DFT results

r2SCAN with HSE06 band edges predicts that C on O's site in Ag2Ti4O9 (space group C2/m) (site 4i at 0.48 0 0.14) has a transition level ε(4+/2+) measured from the VBM of 1.36 eV, a transition level ε(4+/2+) measured down from the CBM of 1.82 eV, a transition level ε(-/2-) measured from the VBM of 2.04 eV and a transition level ε(-/2-) measured down from the CBM of 1.13 eV.

r2SCAN+U+rVV10 predicts that CsMnAcBr6 (space group P-31c) has a spin splitting between the valence band edges of 0.61 eV and an opposite-spin CBM relative to the overall CBM of 0.25 eV.